Ba$_{4}$Au$_{3}$Bi (space group I4/mmm, no. 139)
functional: DFT (r2SCAN)
density of states at the Fermi energy: 0.67 per eV per atom